First-principles data

Within DFT (r2SCAN), YCu6In6 (Immm) is found to have a mean Bader basin volume (Y) of 16.4 Å³, a mean Bader basin volume (Cu) of 14.6 Å³ and a mean Bader basin volume (In) of 20.4 Å³.
ScCoNi2Ga4 (R-3m) was studied in DFT (r2SCAN), where its mean Bader basin volume (Sc) equals 12.1 Å³, its mean Bader basin volume (Co) equals 11.8 Å³, its mean Bader basin volume (Ni) equals 14.1 Å³ and its mean Bader basin volume (Ga) equals 15.3 Å³.
Within DFT (r2SCAN), Sc2Rh3Ge5 (Cmc21) is found to have a mean Bader basin volume (Sc) of 11.1 Å³, a mean Bader basin volume (Rh) of 19.3 Å³ and a mean Bader basin volume (Ge) of 16.9 Å³.
Within DFT (r2SCAN), Li3RuO4 (P2/c) is found to have a mean Bader basin volume (Li) of 2.9 Å³, a mean Bader basin volume (Ru) of 9.8 Å³ and a mean Bader basin volume (O) of 13.1 Å³.
AgZn2Ga (R3m) was studied in DFT (r2SCAN), where its mean Bader basin volume (Ag) equals 17.5 Å³, its mean Bader basin volume (Zn) equals 14.5 Å³ and its mean Bader basin volume (Ga) equals 16.8 Å³.
C24H30N8O6S2 (P-1) was studied in r²SCAN+rVV10, where its mean Bader basin volume (C) equals 10.8 Å³, its mean Bader basin volume (H) equals 4.9 Å³, its mean Bader basin volume (O) equals 17.5 Å³, its mean Bader basin volume (N) equals 16.4 Å³ and its mean Bader basin volume (S) equals 5.1 Å³.
neptunium disilicide (NpSi2) (I41/amd) was studied in DFT (r2SCAN), where its mean Bader basin volume (Np) equals 20.8 Å³ and its mean Bader basin volume (Si) equals 18.1 Å³.
Within r²SCAN+rVV10, CuMnGaTe4 (P4122) is found to have a mean Bader basin volume (Cu) of 16.8 Å³, a mean Bader basin volume (Mn) of 12.4 Å³, a mean Bader basin volume (Ga) of 14.7 Å³ and a mean Bader basin volume (Te) of 33.8 Å³.
Within r²SCAN+rVV10, C13H18BF4NO2 (P21) is found to have a mean Bader basin volume (C) of 9.3 Å³, a mean Bader basin volume (H) of 5.9 Å³, a mean Bader basin volume (B) of 1.0 Å³, a mean Bader basin volume (O) of 15.6 Å³, a mean Bader basin volume (N) of 11.7 Å³ and a mean Bader basin volume (F) of 15.6 Å³.
Within DFT (r2SCAN), Hf5In2Al (I4/mmm) is found to have a mean Bader basin volume (Hf) of 19.5 Å³, a mean Bader basin volume (In) of 24.6 Å³ and a mean Bader basin volume (Al) of 20.4 Å³.
Within DFT (r2SCAN), Ir2ZnIn2 (C2/c) is found to have a mean Bader basin volume (Ir) of 21.4 Å³, a mean Bader basin volume (Zn) of 12.8 Å³ and a mean Bader basin volume (In) of 17.1 Å³.
Within r²SCAN+rVV10, SnH3F9 (Cc) is found to have a mean Bader basin volume (Sn) of 9.3 Å³, a mean Bader basin volume (H) of 0.9 Å³ and a mean Bader basin volume (F) of 14.8 Å³.
Hf2RhIr (Pmmn) was studied in DFT (r2SCAN), where its mean Bader basin volume (Hf) equals 12.9 Å³, its mean Bader basin volume (Rh) equals 19.9 Å³ and its mean Bader basin volume (Ir) equals 23.7 Å³.
Within r²SCAN+rVV10, RbCeTiSe4 (P21/m) is found to have a mean Bader basin volume (Rb) of 29.0 Å³, a mean Bader basin volume (Ce) of 21.6 Å³, a mean Bader basin volume (Ti) of 10.7 Å³ and a mean Bader basin volume (Se) of 38.1 Å³.
Within DFT (r2SCAN), YFe4Ga (F-43m) is found to have a mean Bader basin volume (Y) of 14.1 Å³, a mean Bader basin volume (Fe) of 14.6 Å³ and a mean Bader basin volume (Ga) of 18.1 Å³.
CaCrF5 (P21/c) was studied in r²SCAN+U, where its mean Bader basin volume (Ca) equals 11.7 Å³, its mean Bader basin volume (Cr) equals 7.5 Å³ and its mean Bader basin volume (F) equals 15.5 Å³.